MoGeSi (I4mm) / PET-OMAD-S (machine-learned potential) / unit cell volume: 84.18 Å³ / number of atoms in the cell: 6
SrSnS2 (R-3m) / r2SCAN / unit cell volume (hexagonal axes): 318.2 Å³ / number of atoms in the cell: 12 / volume per atom: 26.52 Å³
Ni2P (P-62m) / r2SCAN / unit cell volume: 98.01 Å³ / number of atoms in the cell: 9
ZrPtS2Se2 (P3m1) / r2SCAN+D3(BJ) / cell volume V (Z = 1): 131.8 Å³
rock-salt TiC (Fm-3m) / PET-OMat-S (machine-learned potential) / unit cell volume: 81.60 Å³ / number of formula units Z: 4
AgSn3Te4 (Pm-3m) / r2SCAN+rVV10 / volume of the unit cell: 236.2 Å³ / number of formula units Z: 1
rock salt VO / r2SCAN+rVV10 / cell volume V: 72.22 Å³ / number of formula units Z: 4
MgHgSeTe (Pmm2) / PBEsol / cell volume (4 atoms): 121.9 Å³ / volume per atom: 30.47 Å³
Tm8Ru3Pt21 (Fm-3m) / r2SCAN / conventional cell volume (Z = 8): 4252 Å³ / volume per atom: 16.61 Å³
MnSi2 (P6_422) / HISS (remark: doubtful) / unit cell volume: 121.3 Å³ / number of formula units Z: 3
PbGeBr2I2 (R-3m) / rev-vdW-DF2 / cell volume V (hexagonal axes): 640.6 Å³ / number of formula units Z: 3
Nb3HfCN3 (I4mm) / MACE-MPA-0 (machine-learned potential) / unit-cell volume (16 atoms): 180.8 Å³